Calculated properties

Task: estimate the DFT (r2SCAN) result for MnCuO2 [P-1] (under biaxial strain of +1% in the (001) plane).
Answer: distance from Mn to its farthest first-shell neighbor 1.944 Å and strain along the (001) plane normal -0.493 %